Computed values

We ran r2SCAN+rVV10 on Lu₂WO₆(001) (P2/c) with a RbHoO₂(101̄4) (R3̄m) overlayer and found that its work of separation is 1.69 J/m2, its shortest film–substrate distance is 1.92 angstrom and its interfacial dipole is -3.20 eV.